DFT results

TiSn3SSe7 (P3m1)
functional: rVV10
conventional cell volume (12 atoms): 306.8 Å³